DFT (PBEsol) predicts that Al2Ag5 (I4/mmm, tetragonal) has a unit cell volume of 226.1 Å³ and a number of formula units Z of 2.
DFT (r2SCAN) gives NbSiC2 (P3m1, trigonal) a cell volume of 146.5 Å³ and a number of atoms in the cell of 12.
PET-OMat-S (machine-learned potential) gives Sn2RhCo2Sc2 (Cm, monoclinic) a unit cell volume (14 atoms) of 241.4 Å³.
DFT (r2SCAN) gives Y2Ag2ZrTiS8 (C2/m) a unit cell volume (28 atoms) of 639.8 Å³.
DFT (r2SCAN) predicts that Al2Ta (Fm-3m, cubic) has a conventional cell volume of 243.5 Å³ and a number of atoms in the cell of 12.
DFT (PBE) predicts that Re3B (Cmcm, orthorhombic) has a cell volume V of 200.5 Å³ and a number of formula units Z of 4.
hybrid DFT (HSE06) gives TiSi4C5 (I-4) a unit cell volume (Z = 2) of 216.4 Å³ and a volume per atom of 10.82 Å³.
SevenNet-l3i5 (machine-learned potential) predicts that V2FeMnO7 (C2, monoclinic) has a volume of the conventional unit cell of 288.1 Å³ and a number of formula units Z of 2.
MACE-MPA-0 (machine-learned potential) gives Nb2LaKO6 (P4/mmm, tetragonal) a unit cell volume of 134.9 Å³ and a number of atoms in the cell of 10.
DFT (PBEsol) predicts that NiCo2IrSi4 (Pm, monoclinic) has a volume of the unit cell (8 atoms) of 96.84 Å³.
DFT (r2SCAN) predicts that Ti7K4O14 (P21, monoclinic) has a cell volume of 686.5 Å³ and a number of atoms in the cell of 50.
DFT (r2SCAN) gives AlGaIn2Se4 (I-4, tetragonal) a cell volume of 445.8 Å³, a number of formula units Z of 2 and a volume per atom of 27.86 Å³.